Calculated properties

1. Cu3SiTe (space group Pmmm): PET-OMAD-S (machine-learned potential) cell volume V (Z = 1) 84.60 Å³, volume per atom 16.92 Å³
2. Pb2InSbO6 (space group P4/mmm, tetragonal): PET-MAD-S 1.6 (machine-learned potential) conventional cell volume (Z = 1) 138.0 Å³
3. cubic perovskite LaFeO3: DFT-PBE unit cell volume 58.42 Å³, number of formula units Z 1
4. RbLiZnF6 (space group P312, trigonal): LDA+U volume of the conventional unit cell (Z = 1) 122.7 Å³
5. r-BS (space group R-3m, rhombohedral): rev-vdW-DF2 volume of the conventional unit cell (hexagonal axes) 163.2 Å³, number of formula units Z 6
6. MnAsO4 (space group P21/c): r²SCAN+U unit cell volume 289.0 Å³, number of atoms in the cell 24, volume per atom 12.04 Å³
7. IrPd3Si4 (space group Pm, monoclinic): MACE-MPA-0 (machine-learned potential) unit cell volume 117.8 Å³, number of formula units Z 1
8. InGa2AlS6 (space group R3, rhombohedral): MACE-MPA-0 (machine-learned potential) unit cell volume (hexagonal axes) 583.0 Å³, number of formula units Z 3